At the r2SCAN level, a v_Ca[0] center in Ca₃MoO₆ (space group R-3) (Ca-rich conditions) shows a change in net magnetic moment of 0.0 μB.